Simulation summary

r2SCAN meta-GGA gives Pa2OsSi2 in Immm, #71 a Fermi-level DOS projected onto Pa 6d orbitals (per eV per Pa atom) of 0.52, a Fermi-level DOS projected onto Pa 5f orbitals (per eV per Pa atom) of 1.52, a Fermi-level DOS projected onto Os 5d orbitals (per eV per Os atom) of 0.43 and a Fermi-level DOS projected onto Si 3p orbitals (per eV per Si atom) of 0.17. r2SCAN meta-GGA predicts that KNiNpS3 in Cmcm, #63 has a largest local spin moment inside an integration sphere of 3.02 μB, an average spin splitting in the highest 1 eV of occupied states of 0.004 eV, a splitting between spin-up and spin-down bands averaged over the bottom 1 eV of empty states of 0.004 eV and a stabilization energy of the best altermagnetic state over the best competing magnetic state of -13 meV per magnetic atom. r2SCAN meta-GGA gives NbSi3C2Ge2 in P-4m2, #115 a heat of formation of 0.12 eV/atom. r2SCAN meta-GGA gives ScHfFeCu in P4mm a Fermi-level density of states of 0.70 per eV per atom. DD-r2SCANH with spin-orbit coupling predicts that Hg3GeO4 in P1, #1 has a difference between the lowest direct and fundamental band gaps (E_dir − E_g) in DD-r2SCANH of 0.48 eV. r2SCAN+rVV10 gives Ba2Ca2Bi2O in I4/mmm a shear elastic modulus of 27.7 GPa, a Young's modulus of 68.1 GPa, a Poisson ratio of 0.23, a mass density of 6.04 g/cc, a bulk modulus −V(∂P/∂V) of 42.0 GPa and a universal elastic anisotropy index of 0.77. HISS gives NbRhCu2Ni2 in Imm2, #44 a calculated band-gap energy of 0.00 eV. r2SCAN+rVV10 predicts that Sr3(SH)4S in P-3m1 has a nearest-neighbour H–S distance of 1.34 Å and a nearest-neighbour Sr–S distance of 2.96 Å.